{"formula": "Cd4ZnHgS6", "sg": "P1", "xc": "r2SCAN", "enthalpy of formation [eV/atom]": -0.72}
{"formula": "Sc2Rh5GeB2", "sg": "P4/mbm", "xc": "r²SCAN + SOC", "remark": "The undoped crystal's own electrons and holes change the coefficient by 10 μV/K or more up to 10²¹ per cm³ at 300 K, up to 10²¹ at 600 K and up to 10²¹ at 900 K, and the second set's often at heavier doping and lower temperature too. Those values, of which some even have their sign reversed, hang on the overlap, and on giving electrons and holes the same relaxation time. r2SCAN can close a real gap. HSE06 gives these bands no gap", "thermoelectric power of the undoped crystal at 300 K [μV K⁻¹]": -13, "thermoelectric power of the undoped crystal at 600 K [μV K⁻¹]": -24, "thermoelectric power of the undoped crystal at 900 K [μV K⁻¹]": -34}